DFT results

r2SCAN+rVV10 gives BaCdGe [P-6m2] a total magnetic moment per formula unit of 0.00 μB.
PBE predicts that V5GeSi2 [I4/mcm] has a net moment of 0.00 μB/formula unit.
HSE06 gives B20 RuGe [P213] a total magnetic moment of 0.00 μB/formula unit.
r2SCAN+U gives Ca₅Fe₃O₁₂ [P-1] (remark: the magnetic order is undecided) a magnetic moment of 12.12 μB per formula unit.